Computed values

r2SCAN predicts that Ca3CoN3 (space group Cmcm) has a gap slope with pressure of -3.0 meV/GPa, a computed gap slope with log volume of 0.27 eV, a computed least direct gap slope with log volume of 0.27 eV, a log moment slope with log volume of 0.31 and a hydrostatic bulk modulus of 92.4 GPa.
r2SCAN gives InAu2RhSr8 (space group P2/m) a resistivity times mean free path along worst axis of 45.7 ×10⁻¹⁶ Ω m².
rev-vdW-DF2 predicts that Sc2H2FBr3 (space group P3m1) ([11-20]–[0001] shear strain: +2.25%) has an energy relative to the unstrained cell of 0.185 meV/atom and a shear stress of 0.154 GPa.
r2SCAN+rVV10 gives orthorhombic BiTaO4 (010) on a rhombohedral CaSnF6 (01-12) substrate a work of separation of 0.236 J/m², a shortest distance across of 2.82 Å and an interface dipole of 0.0204 eV.
HSE06 predicts that V2PtBaO8 (space group P-3) has a computed band gap of 3.62 eV.
r2SCAN+D3(BJ)-ATM gives B7NAs6 (space group R3) a volume of 12.2 Å³/atom.
r2SCAN+rVV10 gives Gd2O2ICl (space group P4mm) a hole mass (in the ab plane) of 0.59 m_e and a hole mass (along c) of 41 m_e.
r2SCAN+rVV10 predicts that V3Te4Se2 (space group C2/m) has a mean Bader basin volume (V) of 11.0 Å³, a mean Bader basin volume (Te) of 32.3 Å³ and a mean Bader basin volume (Se) of 28.8 Å³.
r2SCAN predicts that CsRbSbF5 (space group Amm2) has a mean distance from Cs to its 5 nearest neighbours of 3.003 Å.
PET-OMAD-S (machine-learned potential) predicts that In4N2PAs (space group I-4) (+3% biaxial strain in the (001) plane) has a volume of 20.7 Å³/atom.
r2SCAN predicts that HoPdGa2 (space group Cmcm) has a resistivity times mean free path along worst axis of 17.0 ×10⁻¹⁶ Ω m².
r2SCAN predicts that IrSr4Ba (space group C2/c) has a resistivity times mean free path along worst axis of 89.0 ×10⁻¹⁶ Ω m² and a spin polarisation of current of -7 %.
r2SCAN+rVV10 with HSE06 band edges predicts that a film of Rh (001) on ZnO (10−10) has an electron barrier of 0.482 eV.
r2SCAN+rVV10 predicts that PrSbTe (space group P4/nmm) has a nearest neighbours (Sb–Sb) of 3.07 Å and a nearest neighbours (Pr–Te) of 3.22 Å.
r2SCAN50 gives AlAgTe2O8 (space group C2/m) a volume of 13.5 Å³/atom.
r2SCAN gives In4SiGeS2Te4 (space group Amm2) (at p = 0.5 GPa) (remark: doubtful: this method may have relaxed the cell to another structure than the given one) a density of states within about 0.4 eV of the Fermi level of 0.396 states/eV per atom.